Simulation summary

CdHg₃SSeTe₂ (Pm) by DFT (PBEsol) => energy of mixing from Hg3CdSe2Te2 and Hg3CdS2Te2 in the R3m structure -0.484 meV/atom